## SrRhCu2 [R3m, #160]
DFT-r2SCAN results
Bader partial charge averaged over Sr sites: 1.37 e
Bader partial charge averaged over Rh sites: -0.90 e
Bader partial charge averaged over Cu sites: -0.24 e